{"formula": "hexagonal Sc2CSb", "sg": "No. 194", "xc": "MS1", "ΔH_f [eV/atom]": -0.81}
{"formula": "triclinic C28H18N6", "sg": "No. 2", "xc": "rVV10", "ΔH_f [eV/atom]": 0.00}
{"formula": "LiMg2In3", "sg": "Cmmm", "xc": "r2SCAN meta-GGA", "ΔH_f [eV/atom]": -0.21}
{"formula": "tetragonal Pt2CuGa", "sg": "No. 139", "xc": "r2SCAN meta-GGA", "ΔH_f [eV/atom]": -0.52}
{"formula": "trigonal Na2ThP2", "sg": "No. 164", "xc": "r2SCAN+SOC", "ΔH_f [eV/atom]": -1.05}
{"formula": "tetragonal MgAl2Se4", "sg": "No. 97", "xc": "DFT (PBEsol)", "ΔH_f [eV/atom]": -0.82}
{"formula": "MAX-phase Ti2AlN", "xc": "r2SCAN meta-GGA", "ΔH_f [eV/atom]": -1.29}
{"formula": "orthorhombic CuGaF5", "sg": "No. 71", "xc": "r2SCAN meta-GGA", "ΔH_f [eV/atom]": -2.38}
{"formula": "rhombohedral NiAuSe2", "sg": "No. 166", "xc": "r2SCAN meta-GGA", "ΔH_f [eV/atom]": -0.23}
{"formula": "trigonal SrRuTaO6", "sg": "No. 149", "xc": "r2SCAN meta-GGA", "ΔH_f [eV/atom]": -2.43}
{"formula": "trigonal BaMgAu2Zn2", "sg": "No. 164", "xc": "MACE-MPA-0 (machine-learned potential)", "ΔH_f [eV/atom]": -0.51}
{"formula": "triclinic NiNbVO6", "sg": "No. 1", "xc": "BEEF-vdW", "ΔH_f [eV/atom]": -2.10}
{"formula": "monoclinic Bi2CuSbO6", "sg": "No. 14", "xc": "r2SCAN meta-GGA", "ΔH_f [eV/atom]": -1.22}
{"formula": "Cu6FeO8", "sg": "Fm-3m", "xc": "r2SCAN+U", "ΔH_f [eV/atom]": -0.85}
{"formula": "rhombohedral ordered LiMg0.5Cd0.5Cl3", "sg": "No. 146", "xc": "r2SCAN meta-GGA", "ΔH_f [eV/atom]": -1.87}
{"formula": "orthorhombic Mn6OF11", "sg": "No. 38", "xc": "r2SCAN+U", "ΔH_f [eV/atom]": -2.83}